Crystal & Symmetry & System & expt. & Functional & Remark & Result \\
\hline
trigonal Sc$_{3}$MgCu$_{8}$ & P3m1 & - & - & r2SCAN meta-GGA & - & energy above hull 8 meV/atom; cohesive energy 3.97 eV/atom; states at Fermi level 0.57 per eV per atom; unenhanced Sommerfeld coefficient 16.0 mJ/(mol K²); density 6.35 g/cm³ \\
Cu9Al4 & P-43m & - & density 6.85 g/cm³ (γ) & r2SCAN meta-GGA & - & energy above hull 0.0 meV/atom; cohesive energy 4.03 eV/atom; states at Fermi level 0.22 per eV per atom; unenhanced Sommerfeld coefficient 6.6 mJ/(mol K²); density 7.04 g/cm³ \\
cubic nickel ditelluride (NiTe$_{2}$) & Pa$\bar{3}$ & - & NiTe2 (P-3m1): heat capacity 75.9 J/(mol K) (298.15 K), standard entropy 28.76 cal/(mol K) (298 K) & r2SCAN meta-GGA & - & lowest optical phonon at the zone centre (negative if imaginary) 76.95 cm⁻¹; heat capacity at constant pressure at 300 K 75.00 J/(mol K); entropy at 298.15 K 120.45 J/(mol K) \\
orthorhombic ZrAu$_{3}$ & Pmmn & - & - & r2SCAN meta-GGA & - & isochoric heat capacity (50 K) 52.4 J/(mol K); isochoric heat capacity (100 K) 82.0 J/(mol K); isochoric heat capacity (200 K) 94.8 J/(mol K); isochoric heat capacity (298 K) 97.2 J/(mol K); isochoric heat capacity (600 K) 99.2 J/(mol K); isochoric heat capacity (1000 K) 99.6 J/(mol K) \\
monoclinic Ca$_{2}$PdGa$_{3}$ & Cm & - & - & r2SCAN, harmonic, at constant volume & - & harmonic heat capacity at 298 K by r2SCAN 143.4 J/(mol K) \\
tetragonal Pd$_{9}$Ni$_{2}$Te & P4/mmm & - & - & PBEsol+DMFT & - & electronic heat capacity coefficient γ 43.28 mJ/(mol K²) \\
Nb2Si & I4/mcm & - & - & PBEsol+DMFT & - & electronic heat capacity coefficient γ 4.899 mJ/(mol K²) \\
rhombohedral ordered Sr$_{0.625}$Ca$_{0.375}$Te & R$\bar{3}$m & - & - & r2SCAN+rVV10 & - & isochoric heat capacity (50 K) 24.8 J/(mol K); isochoric heat capacity (100 K) 40.4 J/(mol K); isochoric heat capacity (200 K) 47.2 J/(mol K); isochoric heat capacity (298 K) 48.6 J/(mol K); isochoric heat capacity (600 K) 49.6 J/(mol K); isochoric heat capacity (1000 K) 49.8 J/(mol K) \\
Mn5Pt6Al & Cmmm & - & - & r2SCAN meta-GGA & - & energy above hull 20 meV/atom; cohesive energy 5.28 eV/atom; states at Fermi level 0.26 per eV per atom; unenhanced Sommerfeld coefficient 7.2 mJ/(mol K²); density 13.85 g/cm³; formation energy with spin-orbit coupling -0.773 eV/atom \\
orthorhombic Zr$_{3}$FeC & Cmcm & - & - & r2SCAN meta-GGA & - & energy above hull 115 meV/atom; cohesive energy 6.26 eV/atom; states at Fermi level 0.67 per eV per atom; unenhanced Sommerfeld coefficient 7.90 mJ/(mol K²); density 6.58 g/cm³ \\
tetragonal TiRhAg$_{2}$ & I4/mmm & - & - & PBEsol+DMFT & - & electronic heat capacity coefficient γ 4.712 mJ/(mol K²) \\
tetragonal SrScAu & P4/nmm & - & - & r2SCAN meta-GGA & - & energy above hull 67 meV/atom; cohesive energy 3.67 eV/atom; states at Fermi level 1.14 per eV per atom; unenhanced Sommerfeld coefficient 8.07 mJ/(mol K²); density 6.38 g/cm³; formation energy with spin-orbit coupling -0.627 eV/atom \\
monoclinic BaCr(AsO$_{4}$)$_{2}$ & C2/m & - & - & r2SCAN+U & - & vibrational entropy (50 K) 23 J/(mol K); vibrational entropy (100 K) 70 J/(mol K); vibrational entropy (200 K) 163 J/(mol K); vibrational entropy (298 K) 241 J/(mol K); vibrational entropy (600 K) 415 J/(mol K); vibrational entropy (1000 K) 558 J/(mol K) \\
Ba2NiReO6 & Fm-3m & - & - & r2SCAN+U & - & energy above hull 29 meV/atom; states at Fermi level 0.49 per eV per atom; unenhanced Sommerfeld coefficient 11.5 mJ/(mol K²); density 7.81 g/cm³; formation energy with spin-orbit coupling -2.402 eV/atom \\
monoclinic KPb$_{2}$F$_{5}$ & P2$_{1}$/c & element: F & - & PET-MAD, harmonic, on a structure that the potential relaxed and DFT didn't & - & ratio of the lowest phonon gap's upper edge to its lower (1 if there is no gap) by a learned potential 1; zero-point energy by a learned potential 28.0 meV per atom; vibrational entropy at 298 K by a learned potential 304.0 J/(mol K); mean frequency of F's vibrations by a learned potential 186 cm⁻¹; mean force constant of F by a learned potential 45 N/m \\
Co4PtNi8 & C2/m & - & - & PBEsol+DMFT & - & electronic heat capacity coefficient γ 300.2 mJ/(mol K²) \\
CoAuZn2 & P4/mmm & - & - & r2SCAN meta-GGA & - & energy above hull 53 meV/atom; cohesive energy 2.87 eV/atom; states at Fermi level 0.30 per eV per atom; unenhanced Sommerfeld coefficient 2.84 mJ/(mol K²); density 11.66 g/cm³; formation energy with spin-orbit coupling -0.100 eV/atom \\
orthorhombic K$_{3}$Cu$_{2}$Cl$_{6}$ & Immm & - & - & r2SCAN+rVV10 & - & energy above hull 0.0 meV/atom; cohesive energy 3.32 eV/atom; states at Fermi level 0.10 per eV per atom; unenhanced Sommerfeld coefficient 2.6 mJ/(mol K²); density 2.80 g/cm³ \\
monoclinic Ca$_{2}$IrSn$_{2}$ & C2/m & - & - & r2SCAN meta-GGA & - & energy above hull 2 meV/atom; cohesive energy 4.25 eV/atom; states at Fermi level 0.53 per eV per atom; unenhanced Sommerfeld coefficient 6.30 mJ/(mol K²); density 6.66 g/cm³; formation energy with spin-orbit coupling -0.683 eV/atom \\
trigonal Ni$_{2}$AuInSb & P3m1 & (11$\bar{2}$0) face, 4.2 Å thick & - & PBEsol+DMFT & - & electronic heat capacity coefficient γ 18.825 mJ/(mol K²) \\
monoclinic HgIn$_{2}$Cl$_{2}$ & P2$_{1}$/m & - & - & r2SCAN+rVV10 & - & energy above hull 57 meV/atom; cohesive energy 2.49 eV/atom; states at Fermi level 0.14 per eV per atom; unenhanced Sommerfeld coefficient 1.60 mJ/(mol K²); density 5.94 g/cm³; formation energy with spin-orbit coupling -0.748 eV/atom \\
SrCoRuAs2 & I-4m2 & - & - & r2SCAN meta-GGA & - & energy above hull 21 meV/atom; cohesive energy 4.38 eV/atom; states at Fermi level 0.40 per eV per atom; unenhanced Sommerfeld coefficient 4.65 mJ/(mol K²); density 6.92 g/cm³ \\
tetragonal SrYRu$_{2}$Si$_{2}$ & P4mm & at the lattice parameters of LaYRu$_{2}$Si$_{2}$ & - & PBEsol+DMFT & - & electronic heat capacity coefficient γ 11.514 mJ/(mol K²) \\
GeTeSe glass (atomic ratio Ge:Te:Se = 28:48:24) & - & - & - & r2SCAN+rVV10 & a learned potential made the glass & vibrational entropy at 300 K 5.41 k_B per atom; zero-point energy 22.9 meV/atom \\
monoclinic La$_{8}$Co$_{2}$Ni & Cm & - & - & r2SCAN meta-GGA & - & energy above hull 106 meV/atom; cohesive energy 4.13 eV/atom; states at Fermi level 1.00 per eV per atom; unenhanced Sommerfeld coefficient 26.0 mJ/(mol K²); density 6.50 g/cm³ \\
tetragonal Nb$_{2}$Pb & I4/mmm & - & - & PBEsol+DMFT & - & electronic heat capacity coefficient γ 3.498 mJ/(mol K²) \\
orthorhombic DyCrB$_{4}$ & Pbam & - & - & r2SCAN meta-GGA & - & energy above hull 0.0 meV/atom; states at Fermi level 0.04 per eV per atom; unenhanced Sommerfeld coefficient 0.54 mJ/(mol K²); density 7.28 g/cm³; net moment without 4f moments 0.00 μB per formula unit \\
Er3Cu4Si4 & Immm & - & - & r2SCAN meta-GGA & - & isochoric heat capacity (50 K) 72 J/(mol K); isochoric heat capacity (100 K) 157 J/(mol K); isochoric heat capacity (200 K) 230 J/(mol K); isochoric heat capacity (298 K) 252 J/(mol K); isochoric heat capacity (600 K) 268 J/(mol K); isochoric heat capacity (1000 K) 272 J/(mol K) \\
γ-copper divanadate (Cu2V2O7) & - & - & - & r2SCAN meta-GGA & - & vibrational entropy (50 K) 16 J/(mol K); vibrational entropy (100 K) 58 J/(mol K); vibrational entropy (200 K) 146 J/(mol K); vibrational entropy (298 K) 220 J/(mol K); vibrational entropy (600 K) 380 J/(mol K); vibrational entropy (1000 K) 512 J/(mol K) \\
InAlPAs & R3m & - & - & r2SCAN meta-GGA & - & entropy at 298.15 K 115.00 J/(mol K) \\
BaMg2Au4Al & R-3m & - & - & r2SCAN meta-GGA & - & energy above hull 90 meV/atom; cohesive energy 3.43 eV/atom; states at Fermi level 0.39 per eV per atom; unenhanced Sommerfeld coefficient 7.36 mJ/(mol K²); density 9.51 g/cm³; formation energy with spin-orbit coupling -0.598 eV/atom \\
tetragonal Hf$_{5}$Mn$_{4}$Pd & P4/mmm & - & - & r2SCAN meta-GGA & - & energy above hull 103 meV/atom; cohesive energy 5.05 eV/atom; states at Fermi level 0.58 per eV per atom; unenhanced Sommerfeld coefficient 13.7 mJ/(mol K²); density 11.88 g/cm³; formation energy with spin-orbit coupling -0.175 eV/atom \\